Calculated properties

r²SCAN+rVV10 predicts that monoclinic ZnSb₂ in P2₁/c has a bulk elastic modulus of 47 GPa.